formula & space group & theory & result \\
\hline
HgPbF$_6$ & R$\bar{3}$, No. 148 & DFT-PBEsol & unit cell volume (hexagonal axes, 24 atoms) 400.3 Å³; volume per atom 16.68 Å³ \\
Mg$_2$HgZnS$_4$ & I$\bar{4}$2m, No. 121 & DFT-r2SCAN & unit cell volume (16 atoms) 360.7 Å³ \\
K$_2$TaNbO$_6$ & Fm$\bar{3}$m, No. 225 & SevenNet-0+D3(BJ) (machine-learned potential) & volume of the unit cell 520.3 Å³; number of atoms in the cell 40 \\
SrMnRuAs$_2$ & P4/nmm, No. 129 & DFT-r2SCAN & unit cell volume 210.1 Å³; number of atoms in the cell 10 \\
TaNb2W3 & C2/m & DFT-PBEsol & unit cell volume (Z = 4) 395.9 Å³; volume per atom 16.49 Å³ \\
ScInN$_2$ & P2/m, No. 10 & PET-OMat-S (machine-learned potential) & volume of the conventional unit cell 147.5 Å³; number of formula units Z 3 \\
HfTi2N3 & C2/c & RPBE & unit cell volume (Z = 4) 255.5 Å³ \\
SrCd2S3 & Cmmm & PET-MAD-S 1.6 (machine-learned potential) & unit cell volume (12 atoms) 309.1 Å³ \\